Simulation summary

* neptunium plutonium oxide (NpPu₄O₁₀) (I4/m): r²SCAN+U magnetisation μ0M 1.12 T
* manganese iron arsenide (Mn₂FeAs₂) (Ibam): r2SCAN magnetisation μ0M 0.82 T, spin polarisation at the Fermi level 79 %
* Sc-Zr-Al compound ScZr₅Al₃ (P6₃/mcm): r2SCAN magnetisation μ0M 0.061 T, spin polarisation at the Fermi level 11 %
* copper manganese gallium selenide (CuMn₄GaSe₈) (F4̄3m): r2SCAN magnetisation μ0M 0.62 T, spin polarisation at the Fermi level 96 %
* Mg-Ni-Rh-Ga compound MgNiRh₄Ga₂ (P4/mmm): r2SCAN magnetisation μ0M 0.25 T, spin polarisation at the Fermi level -19 %
* sodium gallium neptunium sulfide (Na₄GaNp₃S₈) (R3̄m): r2SCAN magnetisation μ0M 0.37 T, spin polarisation at the Fermi level 75 %
* cesium cerium actinium sulfide (Cs₂CeAcS₄) (P2/m): r²SCAN+rVV10 magnetisation μ0M 0.044 T
* MnRa₂B₆O₁₂ (R3̄): r²SCAN+U magnetisation μ0M 0.23 T